Calculated properties

1. GaAl3As4 (P-43m), at 300 K: r²SCAN median phonon mean free path for heat conduction 300 nm, median group speed of heat-conducting phonon modes 2.8 km/s, median lifetime of heat-carrying phonons 100 ps
2. Au₆LaSr₂ (P6/mmm): r²SCAN unscreened intraband plasma energy 4.32 eV, minimum unscreened ħω_p over polarizations 3.23 eV, lowest-energy plasmon 8.10 eV, LSPR quality factor −ε′/ε″ (λ = 633 nm) 0.20, solar absorptivity of the opaque material 44 %, luminous transmittance of a 10 nm thick film 43 %
3. K₂Mn₂O₁₂S₃ (P2₁3): r2SCAN+U nearest-neighbour S–O distance 1.47 Å, nearest-neighbour Mn–O distance 2.14 Å, nearest-neighbour K–O distance 2.87 Å
4. CrLaO₆Te (P3̄1c): r2SCAN+U absolute value of the nuclear quadrupole coupling constant of chromium 3.63 MHz, highest Cr NQR frequency 1.81 MHz, zz component of the Te electric-field-gradient tensor in its principal axis system 2.82 ×10²¹ V/m², asymmetry parameter of the electric field gradient at Te 0.04, zz component of the O electric-field-gradient tensor in its principal axis system 9.57 ×10²¹ V/m², asymmetry parameter of the electric field gradient at O 0.57
5. Fe₄Ir₁₅V (P4/mmm): r²SCAN V 3d orbital occupancy per atom 3.8, barycentre of the filled part of the V 3d band referenced to the Fermi energy -2.64 eV, Fe 3d orbital occupancy per atom 6.5, barycentre of the filled part of the Fe 3d band referenced to the Fermi energy -3.59 eV, Ir 5d orbital occupancy per atom 7.9, barycentre of the filled part of the Ir 5d band referenced to the Fermi energy -3.56 eV
6. Ag₄Mg₆Sr (P6̄m2): r²SCAN real part of the dielectric function at 633 nm -17, imaginary part of the dielectric constant at a wavelength of 633 nm 7.2
7. Sr2AlSbO6 (Fm-3m): GGA-PBEsol enthalpy of formation -2.66 eV/atom
8. Ag₂Se₂SiTe (Cmc2₁): SevenNet-0+D3(BJ) (machine-learned potential) (remark: doubtful: it relaxed to a cell whose proportions differ from the given one's by over 8%) Hill shear modulus 8.06 GPa, polycrystalline Young's modulus (Hill) 22.67 GPa, ω_max(Γ) of the simulation cell 453.4 1/cm, νH 0.407, longitudinal sound speed in the polycrystalline material 2.985 km/s, isotropic aggregate VS 1.184 km/s